{"formula": "Zn4PbSeTe4", "sg": "I4/mmm, No. 139", "xc": "DFT-r2SCAN", "unit-cell volume (Z = 2) [Å³]": 495.7}
{"formula": "MgAl6Si4", "sg": "R-3c", "xc": "DFT-r2SCAN", "unit-cell volume (hexagonal axes, Z = 6) [Å³]": 1158}
{"formula": "AlMgSi", "sg": "P4/nmm, No. 129", "xc": "PET-OMAD-S (machine-learned potential)", "cell volume V [Å³]": 106.6, "number of atoms in the cell": 6}
{"formula": "LiHfPtZn", "sg": "F-43m", "xc": "DFT-r2SCAN", "cell volume V [Å³]": 248.8, "number of formula units Z": 4}
{"formula": "In4Sr3BaAs4", "sg": "I4mm, No. 107", "xc": "HISS", "volume of the conventional unit cell (24 atoms) [Å³]": 768.1}
{"formula": "SnNbSr2O6", "sg": "P4/mmm, No. 123", "xc": "DFT-PBE", "unit cell volume [Å³]": 142.0, "number of atoms in the cell": 10, "volume per atom [Å³]": 14.20}
{"formula": "Ag2NiRu", "sg": "P4/mmm, No. 123", "xc": "RPBE", "cell volume (4 atoms) [Å³]": 62.39}
{"formula": "ZnSr2Ge3", "sg": "Cm, No. 8", "xc": "DFT-PBEsol", "unit-cell volume (Z = 2) [Å³]": 276.1}
{"formula": "alpha-Al4SiC4", "xc": "PET-OMat-S+D3(BJ) (machine-learned potential)", "unit cell volume [Å³]": 200.0, "number of formula units Z": 2, "volume per atom [Å³]": 11.11}
{"formula": "A15 GaNb3", "xc": "AM05", "cell volume V [Å³]": 135.5, "number of atoms in the cell": 8}
{"formula": "NbP", "sg": "I4_1md, No. 109", "xc": "DFT-PBE", "unit cell volume [Å³]": 129.0, "number of formula units Z": 4}
{"formula": "MnP-type CoP", "xc": "DFT-r2SCAN", "volume of the unit cell (Z = 4) [Å³]": 89.85}
{"formula": "Zr3TeI7", "sg": "P3m1, No. 156", "xc": "r2SCAN+rVV10", "unit cell volume [Å³]": 392.7, "number of atoms in the cell": 11, "volume per atom [Å³]": 35.70}
{"formula": "Na2Al2As2O7", "sg": "P-3m1", "xc": "r2SCAN+rVV10", "cell volume (13 atoms) [Å³]": 190.7, "volume per atom [Å³]": 14.67}
{"formula": "NiPd3Sb8", "sg": "R-3", "xc": "DFT-r2SCAN", "unit cell volume (hexagonal axes, 36 atoms) [Å³]": 810.0}
{"formula": "Al2Ir", "sg": "Fm-3m, No. 225", "xc": "optB88-vdW", "volume of the unit cell [Å³]": 208.9, "number of atoms in the cell": 12}
{"formula": "In2AgAsS2", "sg": "I-4m2, No. 119", "xc": "DFT-PBEsol", "unit cell volume [Å³]": 303.5, "number of formula units Z": 2}
{"formula": "Al2TaTi", "sg": "Amm2, No. 38", "xc": "DFT-PBEsol", "unit cell volume (Z = 6) [Å³]": 384.9}
{"formula": "Ta3FePd", "sg": "Cmme", "xc": "MACE-MPA-0 (machine-learned potential)", "unit cell volume (Z = 8) [Å³]": 648.3}
{"formula": "Co2Fe2Y", "sg": "I4/mmm, No. 139", "xc": "DFT-r2SCAN", "unit-cell volume [Å³]": 151.1, "number of formula units Z": 2, "volume per atom [Å³]": 15.11}
{"formula": "Be2CaSrO4", "sg": "P2_1, No. 4", "xc": "r2SCAN+rVV10", "cell volume V (16 atoms) [Å³]": 174.1}
{"formula": "CdCs2GeSe4", "sg": "C2/c, No. 15", "xc": "r2SCAN+rVV10", "cell volume V [Å³]": 2168, "number of atoms in the cell": 64, "volume per atom [Å³]": 33.88}
{"formula": "Rh4CoBaP2", "sg": "Immm, No. 71", "xc": "DFT-r2SCAN", "unit cell volume (Z = 2) [Å³]": 251.0}
{"formula": "wurtzite AlN", "sg": "P63mc", "xc": "PET-OMAD-S (machine-learned potential)", "unit cell volume [Å³]": 41.86, "number of formula units Z": 2}
{"formula": "Cu2TiN2", "sg": "P-3m1", "xc": "PET-MAD-S 1.6 (machine-learned potential)", "conventional cell volume (5 atoms) [Å³]": 50.39}
{"formula": "In2Pt2Sr", "sg": "C2/m, No. 12", "xc": "MACE-MPA-0 (machine-learned potential)", "unit cell volume (10 atoms) [Å³]": 248.0}
{"formula": "RuSbI", "sg": "P2_13, No. 198", "xc": "r2SCAN+rVV10", "cell volume V [Å³]": 272.5, "number of formula units Z": 4}
{"formula": "Fe3NiAs4", "sg": "Pm", "xc": "DFT-r2SCAN", "conventional cell volume (8 atoms) [Å³]": 112.3}
{"formula": "La3K3S3Te2Se", "sg": "Cm, No. 8", "xc": "N12", "unit cell volume (Z = 2) [Å³]": 767.3}
{"formula": "VHfB4", "sg": "P6/mmm, No. 191", "xc": "DFT-r2SCAN", "cell volume V [Å³]": 52.92, "number of formula units Z": 1}
{"formula": "MoCaSrO5", "sg": "P2_1/c, No. 14", "xc": "DFT-r2SCAN", "volume of the unit cell [Å³]": 516.8, "number of atoms in the cell": 32}
{"formula": "Pd2Ca3O6", "sg": "C2/c, No. 15", "xc": "DFT-r2SCAN", "unit cell volume [Å³]": 554.8, "number of atoms in the cell": 44}